Calculated properties

With r²SCAN+rVV10, we obtain for tetragonal AgCuHgGeTe4 in I-4, no. 82 a shear modulus of 17.4 GPa, a Young's modulus of 46.9 GPa, a Poisson ratio of 0.35, a density of 6.64 g/cm³, a hydrostatic bulk modulus of 50.4 GPa and a universal anisotropy index of 0.98.

With r2SCAN, we obtain for TbS2 in P21/c an elastic constant (C46) of 2.4 GPa.

With r2SCAN, we obtain for monoclinic AgC3O5N5 in P21/c, no. 14 an electron mass (along b) of 3.2 m_e.

Calculations on Cu2Ti3P6TeO24 in R3 with r2SCAN yield a density of 3.51 g/cm³.

With HSE06, we obtain for Al on Si's site next to interstitial Cu in alpha-quartz SiO2 in P3221 (remark: shallow levels aren't counted) a highest stable charge of 1 e.

With r2SCAN, we obtain for hexagonal Cr2Cu3Ge (chromium copper germanide) in P63/mmc, no. 194 (remark: not the ground state) a volume of 13.7 Å³/atom.

With r²SCAN+U, we obtain for triclinic Li4FeNbTe2O12 in P1, no. 1 a sizes of spin moments (with spin-orbit coupling, Fe) of 3.97 μB.

With r²SCAN with HSE06 band edges, we obtain for C on O's site in quartz-type BAsO4 in P3121 (site 6c at 0.13 0.72 0.29, in the growth that favours it most) (remark: further charges may be stable) a formation energy with Fermi level at valence band top (charge +2) of 1.40 eV, a formation energy with Fermi level at valence band top (charge +1) of 4.32 eV, a formation energy with Fermi level at valence band top (charge 0) of 6.73 eV, a formation energy with Fermi level at valence band top (charge -1) of 11.20 eV and a formation energy with Fermi level at valence band top (charge -2) of 16.32 eV.

Calculations on a (110) slab of tetragonal CaMgGa3 intermetallic in I-4m2, no. 119 with r2SCAN yield a work function of 3.88 eV.

Calculations on electron carriers in orthorhombic AsPO4 in Pnma, no. 62 with r²SCAN with spin–orbit coupling yield a Seebeck coefficient at 900 K (doping 1e+18 per cm³) of -765 μV/K, a Seebeck coefficient at 900 K (doping 1e+19 per cm³) of -567 μV/K, a Seebeck coefficient at 900 K (doping 1e+20 per cm³) of -369 μV/K and a Seebeck coefficient at 900 K (doping 1e+21 per cm³) of -174 μV/K.

With LDA+U, we obtain for C18H19I2FeN6O3S2 in Cc a largest spin moment on one atom of 4.154 μB.

Calculations on a K dopant on a Ba site in trigonal BaNbSbO6 in P-31c, no. 163 with r²SCAN with HSE06 band edges yield a unpaired electrons (charge +1) of 0.00, a unpaired electrons (charge 0) of 1 and a unpaired electrons (charge -1) of 0.00.

With r2SCAN, we obtain for rhombohedral TiSiC2 in R3m, no. 160 (P = 3 GPa) a volume of 11.5 Å³/atom.

With r²SCAN+rVV10, we obtain for the 121Sb Mössbauer spectrum of tetragonal Ba2Au3GaSb4 (barium gold gallium antimonide) in P-4m2, no. 115 a mean isomer shift against InSb of -0.62 mm/s.

With r²SCAN and r²SCAN+rVV10, we obtain for triclinic Ag2AsPSe4 in P1, no. 1 (remark: signs depend on the cell's orientation) a Pockels coefficient (r23) of -0.99 pm/V, a Pockels coefficient (r21) of 0.56 pm/V, a Pockels coefficient (r62) of -0.47 pm/V, a Pockels coefficient (r13) of 0.38 pm/V, a Pockels coefficient (r12) of -0.28 pm/V and a Pockels coefficient (r42) of 0.13 pm/V.

Calculations on tetragonal BaHg2Tl2 intermetallic in P42/mnm, no. 136 with r2SCAN yield a formation energy of -0.39 eV/atom.